{"formula": "magnesium aluminum selenide MgAl2Se4", "sg": "R-3m", "xc": "r2SCAN+D3(BJ)", "cell volume V (hexagonal axes) [Å³]": 498.7, "number of atoms in the cell": 21}
{"formula": "Hf3TiGe2", "sg": "Fmm2", "xc": "PET-OMat-S (machine-learned potential)", "volume of the conventional unit cell [Å³]": 450.0, "number of formula units Z": 4}